DFT results

r²SCAN gives CaCu8As4 (space group I4/m) an elastic constant (C16) of 2.4 GPa.
r²SCAN+SOC predicts that the (100) surface plane of Hf2TiN3 (space group P2_1/m) (16.2 Å slab) has a calculated band gap of 0.00 eV.
r²SCAN gives MgPt8In2 (space group Immm) a unscreened plasma energy of free electrons of 4.18 eV, a least unscreened plasma energy over polarisations of 3.70 eV, a plasmonic quality −ε1/ε2 at 633 nm of 0.37, a sunlight absorbed by an opaque piece of 35 %, a daylight through a 10 nm film of 22 % and a width of hyperbolic range of 0.00 eV.
PBEsol predicts that Sc2RhZn (space group Fm-3m) has a density of states within about 0.2 eV of the Fermi level of 0.606 states/eV per atom, a mean Fermi velocity of 5.271 10⁵ m/s, a shear modulus (Hill average) of 39.75 GPa, a Young's modulus (Hill average) of 107.0 GPa, an elastic constant C11 of 157.2 GPa and an elastic constant C12 of 94.50 GPa.
HSE06 gives CoNiAu2Cu2In2 (space group P-4m2) ((1,1) superlattice) (remark: not the ground state) a density of states within about 0.4 eV of the Fermi level of 0.286 states/eV per atom, a spin polarisation near the Fermi level of -6.91 % and a largest spin moment on one atom of 2.030 μB.
r²SCAN predicts that CaNi2Ge2 (space group I4/mmm) has a resistivity times mean free path along worst axis of 11.6 ×10⁻¹⁶ Ω m².
r²SCAN predicts that NdP5 (space group P21/m) has a bulk modulus of 65 GPa.
r²SCAN gives Ba2Zn4In3Al (space group P-4m2) a resistivity times mean free path along worst axis of 22.8 ×10⁻¹⁶ Ω m².
PET-OMat-S (machine-learned potential) predicts that MgPt5Sn (space group P4/mmm) has a formation energy of -0.49 eV/atom.
r²SCAN+rVV10 gives silicon monotelluride (space group Cmc2_1) a volume of 28.7 Å³/atom.
r²SCAN+rVV10 predicts that cubic CdTe (110) covered by hcp Er (0001) (remark: this method failed a lab check: work of separation) has a work of separation of 1.84 J/m².
r²SCAN gives Fe5Pt6Al (space group Cmmm) a mean Bader charge (Fe) of 0.76 e, a mean Bader charge (Pt) of -0.99 e and a mean Bader charge (Al) of 2.13 e.